DFT results

r2SCAN+rVV10 run on tetragonal InSn₂Br₅ [I4/mcm, #140] finished: theoretical SOC-corrected minimum direct gap = 2.38 eV
r2SCAN meta-GGA run on monoclinic V₂CoIrSi₂ [Pm, #6] finished: theoretical SOC-corrected minimum direct gap = 0.44 eV
r2SCAN meta-GGA run on rhombohedral Bi₂MgSnO₆ [R3, #146] finished: theoretical SOC-corrected minimum direct gap = 3.33 eV
r2SCAN meta-GGA run on monoclinic Lu₂Ta₂O₇Cl₂ [C2/m, #12] finished: theoretical SOC-corrected minimum direct gap = 3.65 eV
r2SCAN+rVV10 run on C12H10O4PbS2 [C2/c] finished: theoretical SOC-corrected minimum direct gap = 1.88 eV
r2SCAN+rVV10 run on monoclinic C₂H₁₂Br₄HgN₆ [C2/c, #15] finished: theoretical SOC-corrected minimum direct gap = 3.14 eV
r2SCAN+rVV10 run on Li2CaSnBr6 [R3] finished: theoretical SOC-corrected minimum direct gap = 3.45 eV
r2SCAN meta-GGA run on tetragonal Na₄ThW₄O₁₆ [I4₁/a, #88] finished: theoretical SOC-corrected minimum direct gap = 5.05 eV